{"formula": "melt-quenched amorphous 61.3In2O3-27.4SnO2-11.3HfO2 (mol%)", "xc": "r2SCAN+rVV10", "remark": "a learned potential made the glass", "harmonic heat capacity (500 K) [J/(g K)]": 0.407, "harmonic heat capacity (600 K) [J/(g K)]": 0.418}
{"formula": "Li2Ga2SeTe3", "sg": "C2, no. 5", "xc": "hybrid DFT (HSE06)", "volume [Å³/atom]": 28.2}
{"formula": "CaCu5In7", "sg": "Imm2, no. 44", "xc": "DFT (r2SCAN)", "reflectance (450 nm) [%]": 71, "reflectance (550 nm) [%]": 73, "reflectance (633 nm) [%]": 74, "reflectance (650 nm) [%]": 74}
{"formula": "RbTl(BF4)2", "sg": "R-3m, no. 166", "xc": "hybrid DFT (HSE06)", "calculated band gap [eV]": 7.08}
{"formula": "BaLaMn2O5", "sg": "P4/mmm, no. 123", "xc": "hybrid DFT (HSE06)", "sizes of the largest moments within atomic spheres (Mn) [μB]": 3.69}
{"formula": "MgInO2", "sg": "P4_2/mmc, no. 131", "xc": "DFT (r2SCAN)", "largest atomic moment [μB]": 0.07, "magnetisation [T]": 0.00, "lead of parallel spins over the best other order [meV per magnetic atom]": -43}
{"formula": "Ca2NiPd3Ge4", "sg": "P-4m2", "xc": "DFT (r2SCAN)", "plasma frequency [eV]": 5.19, "rms Fermi velocity [×10⁵ m/s]": 6.43, "resistivity times mean free path [×10⁻¹⁶ Ω m²]": 12.0, "lowest plasma frequency [eV]": 3.25, "highest plasma frequency [eV]": 5.93, "resistivity times mean free path along best axis [×10⁻¹⁶ Ω m²]": 9.02}
{"formula": "NdCuAl3", "sg": "I4mm, no. 107", "xc": "DFT (r2SCAN)", "mean Bader charge (Nd) [e]": 1.38, "mean Bader charge (Cu) [e]": -2.39, "mean Bader charge (Al) [e]": 0.34}